With rVV10, we obtain for Pt5S4Se6 [P3m1] an electronic DOS in a window of about ±0.4 eV centered on the Fermi energy of 0.244 states/eV per atom, a Voigt–Reuss–Hill shear modulus of 32.84 GPa, a VRH-averaged elastic modulus E of 81.77 GPa, an elastic tensor component C11 of 170.8 GPa, an elastic tensor component C12 of 55.18 GPa and an elastic tensor component C13 of 33.31 GPa.
With DFT-HSE06, we obtain for Yb2CN2O2 [P-3m1] an electronic DOS in a window of about ±0.4 eV centered on the Fermi energy of 0.775 states/eV per atom.
Calculations on Cd12Ta [Im-3] with DFT-PBEsol yield an electronic DOS in a window of about ±0.4 eV centered on the Fermi energy of 0.415 states/eV per atom.
Calculations on NbTiCN [P4mm] with OFR2 yield an electronic DOS in a window of about ±0.4 eV centered on the Fermi energy of 0.423 states/eV per atom.
With DFT-r2SCAN, we obtain for RuNi3Sr2Ge4 [C222] an electronic DOS in a window of about ±0.4 eV centered on the Fermi energy of 0.508 states/eV per atom.
Calculations on In4Sc2Te3S5 [Pm] (applied [100]–[010] shear of +0.75%) with OFR2 yield an electronic DOS in a window of about ±0.4 eV centered on the Fermi energy of 0.323 states/eV per atom.
With DFT (LDA), we obtain for BiIn3Cu4 [Pmm2] an electronic DOS in a window of about ±0.4 eV centered on the Fermi energy of 0.386 states/eV per atom.
Calculations on CrTa2C3 [P-3m1] with OFR2 yield an electronic DOS in a window of about ±0.4 eV centered on the Fermi energy of 0.357 states/eV per atom, a spin polarization near E_F of 15.10 % and a maximum local spin moment of 2.295 μ_B.
With LAK, we obtain for TaPtSe2Te2 [P-3m1] an electronic DOS in a window of about ±0.4 eV centered on the Fermi energy of 0.344 states/eV per atom.
With DFT-PBEsol, we obtain for a neutral In vacancy (site 4 of 8) in In8N5As3 [P3m1] (48-atom supercell) an electronic DOS in a window of about ±0.4 eV centered on the Fermi energy of 0.141 states/eV per atom.
With PBEsol+SOC, we obtain for Fe substituting for Co (site 5 of 5) in Ru2Rh3Co5 [P3m1] (20% Fe) an electronic DOS in a window of about ±0.4 eV centered on the Fermi energy of 1.242 states/eV per atom, a net spin magnetisation per cell of 9.378 μ_B, a maximum local spin moment of 2.325 μ_B and a maximum absolute site-resolved orbital moment m_orb of 0.098 μ_B.
Calculations on neutral Nb on the Mo site in Mo3NbTi4C4 [R3m] (24-atom supercell) with DFT-PBEsol yield an electronic DOS in a window of about ±0.4 eV centered on the Fermi energy of 0.787 states/eV per atom.
Calculations on Al4CuCo5WTi [Pmmm] with DFT-PBEsol yield an electronic DOS in a window of about ±0.4 eV centered on the Fermi energy of 0.643 states/eV per atom, a spin polarization near E_F of 7.70 % and a maximum local spin moment of 0.449 μ_B.
Calculations on a neutral Pt vacancy (site 5 of 5) in TaNbPt14 [P4/mmm] (32-atom cell) with OFR2 yield an electronic DOS in a window of about ±0.4 eV centered on the Fermi energy of 0.841 states/eV per atom.
Calculations on Cu2AgI4 [P-42m] with DFT-HSE06 yield an electronic DOS in a window of about ±0.4 eV centered on the Fermi energy of 0.623 states/eV per atom.
With DFT-PBEsol, we obtain for Ir substituting for Rh in LiRhF6 [R-3] (1 in 4) (remark: doubtful: the run may have ended in a false, metastable or unconverged electronic or spin state) an electronic DOS in a window of about ±0.4 eV centered on the Fermi energy of 0.641 states/eV per atom, a spin polarization near E_F of -50.51 %, a net spin magnetisation per cell of 5.78 μ_B and a maximum local spin moment of 1.110 μ_B.
Calculations on Re4TiSc [F-43m] with r2SCAN+rVV10 yield an electronic DOS in a window of about ±0.4 eV centered on the Fermi energy of 0.849 states/eV per atom.
Calculations on CdAg2Se4 [I4_1/a] (under 4 GPa pressure) with DFT-PBEsol (remark: doubtful: the cell's symmetry or starting geometry may have kept it from a lower structure) yield an electronic DOS in a window of about ±0.4 eV centered on the Fermi energy of 0.375 states/eV per atom.
With DFT-PBEsol, we obtain for SnGePb4 [P-3m1] (under 3 GPa pressure) an electronic DOS in a window of about ±0.4 eV centered on the Fermi energy of 0.270 states/eV per atom.
With r2SCAN-L, we obtain for a neutral Ca vacancy in Ca3NTe [Pm-3m] (40-atom cell) an electronic DOS in a window of about ±0.4 eV centered on the Fermi energy of 0.327 states/eV per atom.
With r2SCAN+SOC, we obtain for a Pb dopant on a W site in WP2 [Cmc2_1] (on 1 of 12 sublattice sites) an electronic DOS in a window of about ±0.4 eV centered on the Fermi energy of 0.259 states/eV per atom.
Calculations on Mo2W2Si6GeC9 [Cm] (dopants on mutually distant sites) with r2SCAN+SOC yield an electronic DOS in a window of about ±0.4 eV centered on the Fermi energy of 0.362 states/eV per atom.
With DFT-r2SCAN, we obtain for BiCu5O5 [C2/m] an electronic DOS in a window of about ±0.4 eV centered on the Fermi energy of 0.567 states/eV per atom.
With HSE06+D3(BJ), we obtain for WTaS2Te2 [P-6m2] an electronic DOS in a window of about ±0.4 eV centered on the Fermi energy of 0.533 states/eV per atom.